{"formula": "Zr3HfC2", "sg": "R-3m", "xc": "r2SCAN, harmonic, at constant volume", "harmonic vibrational heat capacity at 298 K calculated with r2SCAN [J/(mol K)]": 122.4}
{"formula": "Zn2Ba3As4", "sg": "C2/m", "xc": "r2SCAN+rVV10, harmonic, at constant volume", "harmonic vibrational heat capacity at 298 K calculated with r2SCAN [J/(mol K)]": 217.8}